First-principles data

Within r2SCAN with HSE06 band edges, a native P interstitial in CuPt-type InGaP2 is found to have a zero-phonon line (ZPL) for electron capture at q = +1 of 0.90 eV and a reorganization energy for electron capture by the q = +1 defect of 0.92 eV.